First-principles data

At the r2SCAN+rVV10 level, Be2MgCs2Se4 (C2/m, no. 12) shows an electron density of states mass of 0.89 m_e, an effective density of conduction states at 300 K of 2.1e+19 per cm³, a distance to the next conduction band of 0.34 eV, a hole mass of 0.93 m_e, a hole density of states mass of 3.5 m_e and an effective density of valence states at 300 K of 1.7e+20 per cm³.

At the r2SCAN+rVV10 level, C18H18O2S2 (P2_1/c, no. 14) shows an electron density of states mass of 5.6 m_e, an effective density of conduction states at 300 K of 3.3e+20 per cm³, a distance to the next conduction band of 0.00 eV, a hole mass of 3.1 m_e, a hole density of states mass of 6.8 m_e and an effective density of valence states at 300 K of 4.4e+20 per cm³.

At the r²SCAN level, Cu3Ag3P2S8 (P1, no. 1) shows an electron density of states mass of 0.26 m_e, an effective density of conduction states at 300 K of 3.2e+18 per cm³, a distance to the next conduction band of 0.53 eV, a hole mass of 0.93 m_e, a hole density of states mass of 0.94 m_e and an effective density of valence states at 300 K of 2.3e+19 per cm³.

At the r²SCAN level, Cr2AgBaO8 (P-1, no. 2) shows an electron density of states mass of 16 m_e, an effective density of conduction states at 300 K of 1.6e+21 per cm³, a distance to the next conduction band of its spin of 0.11 eV, a hole density of states mass of 15 m_e, an effective density of valence states at 300 K of 1.5e+21 per cm³ and a distance to the next valence band of its spin of 0.09 eV.

At the r2SCAN+U level, Ca5Y7Al16Cr2Si2O48 (P1) shows an electron density of states mass of 10 m_e, an effective density of conduction states at 300 K of 8.4e+20 per cm³, a distance to the next conduction band of its spin of 0.07 eV, a distance to the conduction bottom of the other spin of 1.32 eV, a hole mass of 16 m_e and a hole density of states mass of 6.3 m_e.

At the r2SCAN+rVV10 level, Ba2OS (Pmn2_1, no. 31) shows an electron density of states mass of 0.57 m_e, an effective density of conduction states at 300 K of 1.1e+19 per cm³, a distance to the next conduction band of 0.88 eV, a hole mass of 1.1 m_e, a hole density of states mass of 1.6 m_e and an effective density of valence states at 300 K of 5.3e+19 per cm³.

According to r2SCAN+rVV10, AlLaBa2Te5 (Cmc2_1, no. 36) has an electron density of states mass of 0.70 m_e, an effective density of conduction states at 300 K of 1.5e+19 per cm³, a distance to the next conduction band of 0.07 eV, a hole mass of 0.65 m_e, a hole density of states mass of 0.95 m_e and an effective density of valence states at 300 K of 2.3e+19 per cm³.

At the r2SCAN+rVV10 level, UBa2Cs3Te6 (C2/m, no. 12) shows an electron density of states mass of 4.0 m_e, an effective density of conduction states at 300 K of 2e+20 per cm³, a distance to the next conduction band of its spin of 0.01 eV, a hole mass of 2.3 m_e, a hole density of states mass of 4.1 m_e and an effective density of valence states at 300 K of 2.1e+20 per cm³.

At the r2SCAN+rVV10 level, PuSmRb2Te4 (P2/m, no. 10) shows an electron density of states mass of 14 m_e, an effective density of conduction states at 300 K of 1.3e+21 per cm³, a distance to the next conduction band of its spin of 0.00 eV, a hole mass of 0.96 m_e, a hole density of states mass of 1.1 m_e and an effective density of valence states at 300 K of 3e+19 per cm³.

At the r²SCAN level, Ac2LiHS3 (Immm, no. 71) shows an electron density of states mass of 0.82 m_e, an effective density of conduction states at 300 K of 1.8e+19 per cm³, a distance to the next conduction band of 0.80 eV, a hole mass of 0.63 m_e, a hole density of states mass of 1.7 m_e and an effective density of valence states at 300 K of 5.5e+19 per cm³.

At the r²SCAN level, VZnLiO4 (Imma, no. 74) shows an electron density of states mass of 11 m_e, an effective density of conduction states at 300 K of 8.7e+20 per cm³, a distance to the next conduction band of 0.00 eV, a hole mass of 1.6 m_e, a hole density of states mass of 1.5 m_e and an effective density of valence states at 300 K of 4.8e+19 per cm³.

According to r2SCAN+rVV10, HoKFr2Cl6 (Fm-3m, no. 225) has an electron density of states mass of 0.39 m_e, an effective density of conduction states at 300 K of 6.1e+18 per cm³, a distance to the next conduction band of 0.11 eV, a hole mass of 3.2 m_e, a hole density of states mass of 11 m_e and an effective density of valence states at 300 K of 9.4e+20 per cm³.

At the r2SCAN+U level, β-quartz-type FePO4 shows an electron density of states mass of 17 m_e, an effective density of conduction states at 300 K of 1.8e+21 per cm³, a distance to the next conduction band of its spin of 0.00 eV, a hole mass of 2.8 m_e, a hole density of states mass of 2.1 m_e and an effective density of valence states at 300 K of 7.9e+19 per cm³.

According to r2SCAN+U, NiNb2O6 (P-1) has an electron density of states mass of 3.8 m_e, an effective density of conduction states at 300 K of 1.8e+20 per cm³, a distance to the next conduction band of its spin of 0.00 eV, a distance to the conduction bottom of the other spin of 0.16 eV, a hole mass of 11 m_e and a hole density of states mass of 7.4 m_e.

According to r2SCAN+U+rVV10, Fe2TlCsCl8 (C2/m, no. 12) has an electron density of states mass of 17 m_e, an effective density of conduction states at 300 K of 1.8e+21 per cm³, a distance to the next conduction band of its spin of 0.00 eV, a hole mass of 6.4 m_e, a hole density of states mass of 6.0 m_e and an effective density of valence states at 300 K of 3.7e+20 per cm³.

At the r²SCAN level, Cu7YO12 (Im-3, no. 204) shows an electron density of states mass of 8.9 m_e, an effective density of conduction states at 300 K of 6.6e+20 per cm³, a distance to the next conduction band of its spin of 0.00 eV, a hole mass of 1.4 m_e, a hole density of states mass of 3.8 m_e and an effective density of valence states at 300 K of 1.9e+20 per cm³.

According to r2SCAN+rVV10, Y2BaTe4 (Pnma, no. 62) has an electron density of states mass of 0.54 m_e, an effective density of conduction states at 300 K of 1e+19 per cm³, a distance to the next conduction band of 0.21 eV, a hole mass of 0.53 m_e, a hole density of states mass of 0.82 m_e and an effective density of valence states at 300 K of 1.9e+19 per cm³.

At the r²SCAN level, PbO2H2 (Cm, no. 8) shows an electron density of states mass of 0.77 m_e, an effective density of conduction states at 300 K of 1.7e+19 per cm³, a distance to the next conduction band of 1.39 eV, a hole mass of 3.2 m_e, a hole density of states mass of 6.7 m_e and an effective density of valence states at 300 K of 4.3e+20 per cm³.

At the r2SCAN+rVV10 level, TlDyPo2 (R-3m, no. 166) shows an electron density of states mass of 2.7 m_e, an effective density of conduction states at 300 K of 1.1e+20 per cm³, a distance to the next conduction band of 0.37 eV, a hole mass of 0.18 m_e, a hole density of states mass of 0.18 m_e and an effective density of valence states at 300 K of 1.9e+18 per cm³.